{"compound": "BeN2OSr3", "space_group": "P4/mmm", "method": "MACE-MPA-0 (machine-learned potential)", "lowest zone-centre optic mode frequency (negative when imaginary) [1/cm]": 74.92}
{"compound": "Al6BaSr2", "space_group": "P6/mmm", "method": "r2SCAN", "resistivity × MFP, worst axis [×10⁻¹⁶ Ω m²]": 53.4}
{"compound": "TiRh5", "space_group": "Cmmm", "system": "at 15 GPa", "method": "r2SCAN", "a [Å]": 3.741, "lattice parameter b [Å]": 11.30, "cell parameter along the c axis [Å]": 3.748, "crystal density [g/cc]": 11.79, "mean nearest-neighbour (NN) spacing [Å]": 2.640, "smallest first-neighbour distance of titanium [Å]": 2.635}
{"compound": "KCl(110) on GeSe(001)", "method": "r²SCAN+rVV10", "ideal work of separation (W_sep) [J/m²]": 0.179, "shortest nearest-neighbour distance across the interface [Å]": 2.85, "interface dipole barrier [eV]": -0.738}
{"compound": "Ba2CoO6Pa", "space_group": "Fm-3m", "method": "r²SCAN+U", "DOS effective mass md* of the conduction band [m_0]": 19, "effective density of states for electrons at T = 300 K [per cm³]": 2.1e+21, "spacing of the two lowest CBs [eV]": 0.00, "mh* [m_0]": 4.8, "valence-band density-of-states effective mass [m_0]": 15, "valence-band effective DOS at 300 K [per cm³]": 1.4e+21}
{"compound": "In3Ir", "space_group": "P42/mnm", "method": "r2SCAN", "density of states at the Fermi level with spin-orbit coupling [per eV per atom]": 0.20}
{"compound": "In6S7(101)/rhombohedral InSe(0001) heterostructure", "method": "r²SCAN+rVV10 with HSE06 band edges", "band offset VBM(In6S7) − VBM(InSe) [eV]": 0.845, "band offset CBM(In6S7) − CBM(InSe) [eV]": 0.426}
{"compound": "IrPZr", "space_group": "Pnma", "method": "r2SCAN", "C44 [GPa]": 125, "C55 [GPa]": 122, "C66 [GPa]": 118}
{"compound": "Sr3Ti2O5F4", "space_group": "I4/mmm", "system": "electrons", "method": "HSE06+SOC", "Seebeck coefficient at 300 K and a carrier concentration of 1e+18 cm⁻³ [uV/K]": -491, "Seebeck coefficient at 300 K and a carrier concentration of 1e+19 cm⁻³ [uV/K]": -294, "Seebeck coefficient at 300 K and a carrier concentration of 1e+20 cm⁻³ [uV/K]": -117, "Seebeck coefficient at 300 K and a carrier concentration of 1e+21 cm⁻³ [uV/K]": -71}
{"compound": "CeKO2", "space_group": "R-3m", "method": "r²SCAN+U", "DOS effective mass md* of the conduction band [m_0]": 1.8, "effective density of states for electrons at T = 300 K [per cm³]": 6.1e+19, "energy distance to the next-lowest conduction band with the same spin orientation [eV]": 0.00, "mh* [m_0]": 30, "valence-band density-of-states effective mass [m_0]": 23, "valence-band effective DOS at 300 K [per cm³]": 2.8e+21}
{"compound": "Mo3Te2SSe3", "space_group": "Cm", "method": "r²SCAN+SOC", "remark": "doubtful: it includes the strain energy of another functional's geometry", "energy of mixing ΔE_mix (reference states: MoSSe and MoTeSe, both in space group Cm) [meV per atom]": 0.111}
{"compound": "IrO6Sr4", "space_group": "R-3c", "method": "r2SCAN", "remark": "the magnetic order is undecided", "largest atomic magnetic moment [μB]": 0.47, "saturation magnetization [T]": 0.07, "energy change from FM to the most stable non-FM ordering [meV per magnetic atom]": 0.0}
{"compound": "CrMgS4V", "space_group": "Imma", "method": "r2SCAN", "shear modulus μ [GPa]": 25.4, "modulus of elasticity in tension [GPa]": 69.5, "lateral contraction ratio ν": 0.37, "crystal density [g/cc]": 3.18, "bulk modulus B [GPa]": 85.5, "Ranganathan–Ostoja-Starzewski anisotropy index": 0.88}
{"compound": "GeSSe3", "space_group": "P21", "method": "r²SCAN+rVV10", "magnetic moment per atom [μ_B/atom]": 0.00}
{"compound": "Dy2HoRb3S6", "space_group": "C2/m", "method": "r²SCAN+rVV10", "remark": "4f levels left out", "E above hull [meV per atom]": 0.0, "crystal density [g/cc]": 4.86}
{"compound": "FeGa5U", "space_group": "P4/mmm", "method": "r2SCAN", "average partial charge on uranium by Bader partitioning [e]": 1.21, "average partial charge on iron by Bader partitioning [e]": -0.17, "average partial charge on gallium by Bader partitioning [e]": -0.21}
{"compound": "BaFeSO6", "space_group": "P312", "method": "HSE06", "computed band-gap energy [eV]": 3.04}
{"compound": "B2O3", "space_group": "Imm2", "method": "DD-RSH-CAM", "computed band-gap energy [eV]": 10.94, "observed": "B2O3 (amorphous): optical gap 7.2 eV (UV absorption edge)"}
{"compound": "Ba4La3F17", "space_group": "P1", "system": "Mg on La's site, site 1a at 0.34 0.21 0.91", "method": "r²SCAN with HSE06 band edges", "unpaired-electron count n_unp at a net charge of +1": 0.00, "unpaired-electron count n_unp at a net charge of 0": 1, "unpaired-electron count n_unp at a net charge of -1": 0.00}
{"compound": "Co4MgZn8", "space_group": "I4/mmm", "method": "r2SCAN", "imaginary part of the interband dielectric function at 3 eV": 16, "imaginary part of the interband dielectric function at 5 eV": 7.0}
{"compound": "Na3PdRh3O8", "space_group": "R-3m", "method": "HSE06", "computed band-gap energy [eV]": 2.14}
{"compound": "Rb2MnCl2F2", "space_group": "I4/mmm", "method": "r²SCAN+U", "electron effective mass in the ab plane [m_0]": 0.51, "conduction-band effective mass along c [m_0]": 0.42}
{"compound": "PtTi3S8", "space_group": "R-3m", "system": "holes", "method": "r²SCAN+SOC", "remark": "The undoped crystal's own electrons and holes change the coefficient by 10 μV/K or more up to 10¹⁹ per cm³ at 600 K and up to 10²⁰ at 900 K, and the second set's often at heavier doping and lower temperature too. Those values hang on the gap, and on giving electrons and holes the same relaxation time. r2SCAN usually makes a gap too narrow. HSE06 gives these bands a gap of 0.74 eV", "Seebeck coefficient at 300 K and a carrier concentration of 1e+18 cm⁻³ [uV/K]": 428, "Seebeck coefficient at 300 K and a carrier concentration of 1e+19 cm⁻³ [uV/K]": 249, "Seebeck coefficient at 300 K and a carrier concentration of 1e+20 cm⁻³ [uV/K]": 119, "Seebeck coefficient at 300 K and a carrier concentration of 1e+21 cm⁻³ [uV/K]": 42}
{"compound": "S2Se2Te3Y4", "space_group": "C2/m", "method": "r²SCAN+SOC", "S (undoped, τ ∝ 1/DOS, 900 K) [uV/K]": -862}
{"compound": "Bi2CoPb2Pd5Se4", "space_group": "C2", "method": "PBEsol", "remark": "the magnetic order is undecided", "largest atomic magnetic moment [μB]": 0.66, "saturation magnetization [T]": 0.00, "abs(P(EF)) [%]": 0.00, "energy change from FM to the most stable non-FM ordering [meV per magnetic atom]": -2}
{"compound": "beta-N4Si3", "space_group": "P63/m", "system": "Ge-P pair (Ge_Si–P_Si)", "method": "PBE0", "remark": "Ge_Si–P_Si(-3) has rearranged away from the named sites; some electrons of Ge_Si–P_Si(-3) may be the host's own; Ge_Si–P_Si(-5) has rearranged away from the named sites; some electrons of Ge_Si–P_Si(-5) may be the host's own; Ge_Si–P_Si(-5) may not be converged", "(5-/3-) level relative to the valence band maximum [eV]": 5.97}
{"compound": "P2Se3", "space_group": "P21/c", "method": "r²SCAN and r²SCAN+rVV10", "static dielectric constant": 8.8}
{"compound": "K3Ca2RuO6", "space_group": "C2/m", "system": "at 600 K", "method": "r2SCAN", "frequency at 50% cumulative lattice thermal conductivity [1/cm]": 69, "frequency at 90% cumulative lattice thermal conductivity [1/cm]": 235}
{"compound": "MgGaO(BO3)", "space_group": "Pnma", "method": "r2SCAN", "band gap pressure coefficient [meV/GPa]": 42.0, "computed bandgap volume deformation potential αV [eV]": -6.78, "computed derivative of the smallest direct gap with respect to ln V [eV]": -6.90, "bulk modulus B [GPa]": 162}
{"compound": "CuMnRhZn", "space_group": "I-4m2", "method": "r2SCAN", "volume-specific absorption cross-section σ_abs/V of a small sphere in H₂O (400–700 nm) [μm²/μm³]": 12, "volume-specific absorption cross-section σ_abs/V of a small sphere in H₂O (700–1350 nm) [μm²/μm³]": 3.1}
{"compound": "GaIn5Mg8", "space_group": "I-4", "method": "r2SCAN", "imaginary part of the interband dielectric function at 3 eV": 6.1, "imaginary part of the interband dielectric function at 5 eV": 1.3}
{"compound": "I-42d CuGaSe2(110) on F-43m BeTe(110)", "method": "r²SCAN+rVV10 with HSE06 band edges", "band offset VBM(CuGaSe2) − VBM(BeTe) [eV]": -0.122, "band offset CBM(CuGaSe2) − CBM(BeTe) [eV]": -1.14}